CuHg2AlS4 (copper mercury aluminum sulfide) (I-4), holes; HSE06 with spin–orbit coupling; largest ratio of power factor to scattering time at 300 K: 19 ×10¹⁰ W/(m K² s); largest ratio of power factor to scattering time at 600 K: 47 ×10¹⁰ W/(m K² s); largest ratio of power factor to scattering time at 900 K: 67 ×10¹⁰ W/(m K² s)